Calculated properties

1. AgZn3InS5 [P1], Mn on Zn's site, site 1a at 0.5 0.94 0.79: r2SCAN with HSE06 band edges (+1/0) defect level above the top of the valence band 0.35 eV, (+1/0) defect level below the bottom of the conduction band 2.06 eV
2. MgSn(BO3)2 [R-3, no. 148], Si_B center: r2SCAN with HSE06 band edges (+1/0) defect level above the top of the valence band 4.46 eV, (+1/0) defect level below the bottom of the conduction band 1.38 eV, (0/−1) defect level above the top of the valence band 5.65 eV, (0/−1) defect level below the bottom of the conduction band 0.19 eV
3. Bi25GaO39 [P1, no. 1], Bi_Ga center: HSE06 hybrid DFT (remark: further charges may be stable) (+2/+1) defect level above the top of the valence band 1.33 eV, (+2/+1) defect level below the bottom of the conduction band 2.10 eV, (+1/0) defect level above the top of the valence band 1.38 eV, (+1/0) defect level below the bottom of the conduction band 2.04 eV
4. O0.4545Hf0.1818Si0.1818N0.1818 glass, N_i center, site average: HSE06 hybrid DFT (remark: this method failed its lab check in oxides; a learned potential made the glass) (+1/−1) defect level above the top of the valence band 2.05 eV, (+1/−1) defect level below the bottom of the conduction band 2.33 eV, (0/−2) defect level above the top of the valence band 2.48 eV, (0/−2) defect level below the bottom of the conduction band 1.91 eV, (−1/−3) defect level above the top of the valence band 2.32 eV, (−1/−3) defect level below the bottom of the conduction band 2.06 eV